When Na2PbInCl5 [Cmc21] is calculated with r2SCAN+rVV10, the distance to the convex hull is 93 meV atom⁻¹, the energy of cohesion is 3.19 eV per atom, the crystallographic density D_x is 3.53 g/cc and the formation energy with SOC is -1.538 eV per atom.

When CrNiIr2 [I4/mmm] is calculated with r2SCAN + spin-orbit coupling, the anisotropy constant K is -1.95 MJ/m³, the magnetic anisotropy energy (MAE) is -0.32 meV per magnetic atom and the spin-only magnetisation is 0.11 T.

When Zn2NBr [Pnma] is calculated with r2SCAN, the average volume per atom is 18 A^3/atom.

When hexagonal MoS2 (0001) with an IrO2 (100) overlayer is calculated with r2SCAN+rVV10 (remark: this method failed a lab check: work of separation), the work of interfacial separation is 0.350 J/m2.

We ran LDA on SnSbTe3 [R-3] (using the SnBiTe3 cell parameters) and found that its theoretical band gap E_g is 0.0 eV.

We ran r2SCAN+U on Mn2GaCrO6 [P1] and found that its Mn–O nearest-neighbor distance is 1.90 Å, its Ga–O nearest-neighbor distance is 1.91 Å and its Cr–O nearest-neighbor distance is 1.96 Å.

When ZrTiSi [P-62m] is calculated with HSE06, the average volume per atom is 17 A^3/atom.

We ran r2SCAN with HSE06 band edges on Si_B in BiSc(BO3)2 [R-3] (at the chemical potential limit most favorable to the defect) and found that its charge-state +1 formation energy (E_F at the VB maximum) is -0.05 eV, its charge-state 0 formation energy (E_F at the VB maximum) is 3.62 eV and its charge-state -1 formation energy (E_F at the VB maximum) is 6.56 eV.

When Na2BaCuV2O8 [C2/c] is calculated with r2SCAN, the V–O nearest-neighbor distance is 1.69 Å, the Cu–O nearest-neighbor distance is 1.94 Å, the Na–O nearest-neighbor distance is 2.32 Å and the Ba–O nearest-neighbor distance is 2.72 Å.

We ran r2SCAN on Mg6SiO8 [Fm-3m] and found that its frequency of the lowest Γ-point optical mode (negative values denote imaginary frequencies) is 221.0 cm-1, its orientation-averaged phonon thermal conductivity at 300 K is 17.21 W/(m·K) and its average κ_L at 300 K (isotopically pure) is 17.80 W/(m·K).

We ran r2SCAN on LaIrIn5 [P4/mmm] and found that its (1/ρ)(dρ/dT) at 300 K is 0.35 % per K, its volume resistivity at 77 K is 3.0 μΩ-cm, its lowest 8 nm nanowire resistivity among the three axes at 300 K is 28 μΩ-cm, its current-weighted average electron MFP ⟨ℓ⟩ at 300 K is 12 nm, its Drude lifetime τ_D at T = 300 K is 15 fs and its κ_e (Wiedemann–Franz, 300 K) is 49 W/(m·K).

When Pd2Ag6Au [P42/mnm] is calculated with r2SCAN, the plasma frequency ω_p is 6.94 eV, the RMS Fermi velocity is 10.7 ×10⁵ m/s, the ρλ is 11.2 ×10⁻¹⁶ Ω m², the min. plasma freq. is 6.79 eV, the ω_p,max is 7.01 eV and the ρλ product along the best axis is 11.0 ×10⁻¹⁶ Ω m².

When Va_Ca⁰ in CaCuO2 [Cmcm] (supercell of 32 atoms) is calculated with PBEsol, the N(E) within ~0.4 eV of E_F is 0.197 states/eV per atom.

We ran r2SCAN + spin-orbit coupling on conduction electrons in Ba2CdAs2 [Cmc21] (remark: The undoped crystal's own electrons and holes change the coefficient by 10 μV/K or more up to 10¹⁸ per cm³ at 900 K, and the second set's often at heavier doping and lower temperature too. Those values hang on the gap, and on giving electrons and holes the same relaxation time. r2SCAN usually makes a gap too narrow. HSE06 gives these bands a gap of 1.03 eV) and found that its peak thermoelectric power factor per relaxation time at 300 K for a thermopower magnitude of 100 μV/K or more is 1.6 ×10¹⁰ W/(m K² s), its peak thermoelectric power factor per relaxation time at 600 K for a thermopower magnitude of 100 μV/K or more is 4.5 ×10¹⁰ W/(m K² s) and its peak thermoelectric power factor per relaxation time at 900 K for a thermopower magnitude of 100 μV/K or more is 12 ×10¹⁰ W/(m K² s).

When hole-type charge carriers in ordered InSe0.25S0.75 [Pmn21] is calculated with r2SCAN + spin-orbit coupling (remark: The undoped crystal's own electrons and holes change the coefficient by 10 μV/K or more up to 10¹⁸ per cm³ at 900 K, and the second set's often at heavier doping and lower temperature too. Those values hang on the gap, and on giving electrons and holes the same relaxation time. r2SCAN usually makes a gap too narrow. HSE06 gives these bands a gap of 1.48 eV), the S (900 K, doping 1e+18 cm⁻³) is 573 uV/K, the S (900 K, doping 1e+19 cm⁻³) is 543 uV/K, the S (900 K, doping 1e+20 cm⁻³) is 347 uV/K and the S (900 K, doping 1e+21 cm⁻³) is 151 uV/K.

We ran HSE06 on Y3Sc2GaN6 [Cmmm] (using the Y3Sc2InN6 cell parameters) and found that its mean distance to the closest neighbouring atom is 2.348 Å and its avg. NN distance at the Ga site (6 neighbors) is 2.360 Å.

We ran r2SCAN+rVV10 on Fm-3m PbSe(100) on Fm-3m NaH(100) and found that its work of interfacial separation is 0.34 J/m2, its shortest interatomic distance across the interface is 2.30 Å and its potential step due to the interface dipole is 0.59 eV.

We ran HSE06 + spin-orbit coupling on holes in BiB3O6 [Pca21] and found that its S (300 K, doping 1e+18 cm⁻³) is 686 uV/K, its S (300 K, doping 1e+19 cm⁻³) is 488 uV/K, its S (300 K, doping 1e+20 cm⁻³) is 292 uV/K and its S (300 K, doping 1e+21 cm⁻³) is 116 uV/K.

We ran r2SCAN on Y6CrGe2S14 [P1] and found that its C11 is 63.1 GPa, its C12 is 56.8 GPa, its C13 is 55.6 GPa, its C22 is 119 GPa, its C23 is 41.4 GPa and its C33 is 118 GPa.

We ran r2SCAN+rVV10 on Ag3Bi3MnSe8 [R-3m] and found that its site-projected magnetic moment of Mn is 3.81 Bohr magnetons.

When half-Heusler TiNiGe [F-43m] is calculated with PET-OMAD-S (machine-learned potential), the G_VRH is 82.61 GPa, the VRH Young's modulus is 209.2 GPa, the elastic tensor component C11 is 249.9 GPa, the elastic tensor component C12 is 98.46 GPa, the elastic tensor component C44 is 87.57 GPa and the maximum zone-centre vibrational frequency of the computational cell is 298.6 cm-1.

When TlIn2GaF6 [R-3] is calculated with r2SCAN, the electron DOS mass m_de is 1.7 m_e, the electron effective density of states (Nc) at 300 K is 5.7e+19 per cm³, the E_CB2 − E_CB1 is 0.78 eV, the effective mass of holes is 1.9 m_e, the m_h* (DOS) is 5.6 m_e and the effective valence band density of states (300 K) is 3.3e+20 per cm³.

We ran PBEsol on Fe6Ga2Al [C2/m] and found that its B_0 is 168 GPa.

When LaCuZr2N4 [Cmcm] is calculated with r2SCAN, the splitting of the top two valence bands is 0.00 eV.

We ran r2SCAN on the InGaP2 (001)/HfB2 interface and found that its interfacial energy is 1.34 J/m2.

We ran r2SCAN+rVV10 on CsAgSn3 [I4mm] and found that its enthalpy of formation is -0.2 eV per atom.

We ran r2SCAN+DMFT at 600 K with a fixed double counting on Co2AlGe [Fm-3m] and found that its relative DMFT spectral weight of the magnetic ions at the poorer gap edge (taken as 0 for no gap or a gap set by a wide band) is 0.00 %.

We ran r2SCAN on NaSrP3O9 [P-1] (for T = 300 K) and found that its median v_g (heat carriers, lowest-κ direction) is 1.9 km s⁻¹ and its median relaxation time τ of the heat carriers in the most thermally resistive direction is 4.8 ps.

When NiRh2Zn3 [P-3m1] is calculated with r2SCAN, the average volume per atom is 13 A^3/atom.

We ran r2SCAN on ordered Cs0.5Na0.5MgAs0.75P0.25 [I4mm] and found that its theoretical band gap E_g is 1.3 eV.

When Cu2MgSiSeS3 [Cm] is calculated with r2SCAN, the dω/dP of the highest-frequency phonon is 7.4 cm-1/GPa, the Grüneisen constant of the highest-frequency vibration is 1.15, the minimum of −∂ln ω_i/∂ln V over modes with ω_i ≥ 50 cm-1 is -1.3 and the incompressibility is 77 GPa.

When Mg on Hf's site next to S on O's site in monoclinic HfO2 [P21/c] is calculated with HSE06 (remark: Mg_Hf–S_O(+6) may not be converged), the total magnetic moment in charge state +6 is 0 Bohr magnetons.